## FeAgAl2 (P4/nmm)
r2SCAN results
heat of formation: -0.18 eV per atom